Calculated properties

| compound | space group | system | experiment | method | remark | result |
|---|---|---|---|---|---|---|
| rhombohedral CdGaSbTe | R3m, no. 160 | n-type carriers | - | r2SCAN + spin-orbit coupling | The undoped crystal's own electrons and holes change the coefficient by 10 μV/K or more up to 10¹⁸ per cm³ at 600 K and up to 10¹⁸ at 900 K, and the second set's often at heavier doping and lower temperature too. Those values hang on the gap, and on giving electrons and holes the same relaxation time. r2SCAN usually makes a gap too narrow. HSE06 gives these bands a gap of 0.41 eV | thermoelectric power (TEP) at 300 K with doping of 1e+18 per cubic centimetre -97 uV/K; thermoelectric power (TEP) at 300 K with doping of 1e+19 per cubic centimetre -45 uV/K |
| PrOCl (001)/ZnRh2O4 (100) heterointerface | - | - | - | r2SCAN+rVV10 with HSE06 band edges | 4f levels left out | VBO (film relative to the substrate) -1.12 eV; CBO (film relative to the substrate) 1.84 eV |
| alpha-SnO | P4/nmm | Y on Sn's site next to Y on Sn's site | - | HSE06 | - | net spin magnetic moment m_s at defect charge +2 0 μB; net spin magnetic moment m_s at defect charge 0 0 μB |
| zinc-blende GeSi | F-43m, no. 216 | complex formed by phosphorus on the silicon site and phosphorus on the silicon site, ordered alloy phase | - | HSE06 | P_Si–P_Si(+2) can rearrange into a lower defect; P_Si–P_Si can rearrange into a lower defect | charge-state transition level (2+/+) referenced to the VBM 0.92 eV; charge-state transition level (2+/+) under the CBM 0.17 eV |
| triclinic B4F2HgO6 | P-1, no. 2 | - | - | r2SCAN shifted to the HSE06 gap | - | direct absorption onset at α = 1 μm⁻¹ 5.16 eV; calculated offset of the absorption onset above the band gap 0.20 eV; direct absorption onset at α = 10 μm⁻¹ 5.77 eV; 589 nm absorption coefficient due to k-conserving transitions 0.00 per μm; photovoltaic efficiency limit of a 0.5 μm film from direct optical transitions 0.0 % |
| monoclinic AsMnRh | P21/c, no. 14 | - | - | r²SCAN | - | Rh–As nearest-neighbor distance 2.47 Å; Mn–As nearest-neighbor distance 2.53 Å |
| monoclinic BrCl8Re2 | C2/m, no. 12 | - | - | r2SCAN+rVV10 | - | magnetization M 0.00 Bohr magnetons per atom |
| monoclinic AgO5PbPu | C2/c, no. 15 | - | - | r2SCAN shifted to the HSE06 gap | - | refractive index in the long-wavelength limit 2.43; optical permittivity ε_opt 5.92; real part of the complex refractive index at 589 nm 3.03; long-wavelength birefringence 0.170; Δn at 589 nm 0.683; direct absorption onset at α = 1 μm⁻¹ 2.07 eV |
| tetragonal FeMoO6Sb | P42nm, no. 102 | - | - | r2SCAN+U | - | modulus of rigidity (G) 94.7 GPa; tensile modulus 246 GPa; ν 0.30; crystal density 6.03 g/cc; B 202 GPa; universal elastic anisotropy index 0.90 |
| glassy germanium-arsenic-sulfur (9 at.% Ge, 19 at.% As and 72 at.% S) | - | - | - | r2SCAN with HSE06's shift | a learned potential made the glass | RI at 1550 nm 2.230 |
| monoclinic ClFe2O10P3 | C2, no. 5 | - | - | r²SCAN | - | formation energy per atom -2.05 eV/atom |
| tetragonal Ce3N6Ti2 | I4/mmm, no. 139 | - | - | r²SCAN | - | spacing between the uppermost valence band and the next one of like spin 0.00 eV |
| Ca2RhAs2 | C2/m | - | - | r²SCAN | - | incompressibility 62 GPa |
| (10-11)-oriented trigonal O6RuSrTa surface | P312, no. 149 | top layer 2 O, then Ta, from the bulk band edges | - | r²SCAN | - | surface ionisation energy 6.61 eV |
| tetragonal Co4Ga2MgV | P4/mmm, no. 123 | - | - | vdW-DF-cx | - | magnetization M 0.13 Bohr magnetons per atom |
| (10-11)-oriented hexagonal GaSn3Zr5 surface | P63/mcm, no. 193 | top layer a half layer of Zr2Ga, then Sn | - | r²SCAN | - | outward shift δz of outer Zr atoms with respect to mid-slab -0.30 Å; outward shift δz of outer Ga atoms with respect to mid-slab 0.13 Å |
| bodieite (Bi2O10STe2) | - | chlorine on the oxygen site, Wyckoff position 8f (0.2, 0.27, 0.62) | - | r2SCAN with HSE06 band edges | further charges may be stable | charge-state transition level (+/0) referenced to the VBM 3.06 eV; charge-state transition level (+/0) under the CBM 1.88 eV; charge-state transition level (0/-) referenced to the VBM 3.40 eV; charge-state transition level (0/-) under the CBM 1.54 eV |
| RaSr2O3 | P-3m1 | - | - | HSE06 | - | calculated energy band gap 4.00 eV |
| hexagonal tungsten dinitride | P-6m2, no. 187 | - | WN2 (hexagonal): density = 7700 kg/m³ | PBEsol | - | crystal density 12.46 g/cc; energy relative to the most stable decomposition products 31 meV atom⁻¹ |
| tetragonal HfMnO6Sn | P42nm, no. 102 | - | - | r2SCAN+U | without LO-TO splitting | top zone-centre optical mode 787 cm-1 |
| orpiment (As2S3) | P21/c | at 300 K | As2S3 (amorphous): thermal conductivity = 0.16 W/(m K) (283 K) | r2SCAN+rVV10 | - | lattice contribution to the thermal conductivity 3.4 W/mK; isotopically pure κ_ph 3.4 W/mK; lattice thermal conductivity at a grain size of 100 nm 2.5 W/mK; phononic thermal diffusivity 2.2 mm²/s; C_V per unit volume 1.58 MJ/(m³ K); heat-capacity-weighted anharmonic phonon linewidth as a percentage of frequency 1.2 |
| triclinic Mg2MnNbO6 | P1, no. 1 | - | - | r2SCAN+U | - | electron effective mass m_e* at 5° to [101] 6.0 m₀; electron effective mass m_e* at 7° to [10−1] 8.4 m₀ |
| LaF3 | P-3c1 | holes | - | r2SCAN + spin-orbit coupling | - | thermoelectric power (TEP) at 600 K with doping of 1e+18 per cubic centimetre 768 uV/K; thermoelectric power (TEP) at 600 K with doping of 1e+19 per cubic centimetre 570 uV/K; thermoelectric power (TEP) at 600 K with doping of 1e+20 per cubic centimetre 374 uV/K; thermoelectric power (TEP) at 600 K with doping of 1e+21 per cubic centimetre 194 uV/K |
| tetragonal CoCuGa2Hf2Ir2 | P-4m2, no. 115 | - | - | r²SCAN | - | maximum sphere-projected spin moment 1.57 μB |
| monoclinic C2OZr4 | C2/m, no. 12 | - | - | r²SCAN | - | elastic constant C11 301 GPa; elastic constant C12 102 GPa; elastic constant C13 113 GPa; elastic constant C22 372 GPa; elastic constant C23 73.0 GPa; elastic constant C33 332 GPa |
| SrZnSb0.267As0.733F | P4/nmm, no. 129 | randomly mixed alloy | - | r²SCAN | - | volume per atom 19.9 Å³/atom |
| amorphous Si81Ge19 oxide | - | - | - | r2SCAN with HSE06's shift | a learned potential made the glass | calculated Tauc band gap 6.03 eV; RI at 633 nm 1.509 |
| tetragonal GeLiPdSc | P4222, no. 93 | - | - | PET-OMat-S (machine-learned potential) | - | v_t (polycrystal) 2.300 km/s; θ_D^el 301.0 K |
| orthorhombic In2O5Sn | Cmcm, no. 63 | - | - | the study of doping limits (r2SCAN, against HSE06's band edges) | - | lowest Fermi level attainable by p-type doping, referenced to the VBM 2.10 eV; n-type Fermi-level pinning position below the conduction band edge -0.91 eV |
| Ca2AgIn5 | I4/mmm | - | - | r²SCAN | - | unscreened Drude plasma energy 6.06 eV; lowest of the three principal unscreened plasma energies 5.70 eV; lowest volume plasmon energy E_p 11.41 eV; quasi-static Q_LSPR (−ε_1/ε_2) at 633 nm 1.5; solar absorptance of an opaque sample 19 %; daylight transmission at 10 nm thickness 24 % |
| monoclinic P2S6Zn | C2/c, no. 15 | antisite sulfur on the zinc sublattice | - | r2SCAN with HSE06 band edges | further charges may be stable | charge-state transition level (+/0) referenced to the VBM 0.10 eV; charge-state transition level (+/0) under the CBM 2.95 eV; charge-state transition level (0/-) referenced to the VBM 1.84 eV; charge-state transition level (0/-) under the CBM 1.20 eV; charge-state transition level (-/2-) referenced to the VBM 2.17 eV; charge-state transition level (-/2-) under the CBM 0.87 eV |
| CsGdS2 | R-3m | - | - | PBEsol | - | calculated energy band gap 1.73 eV |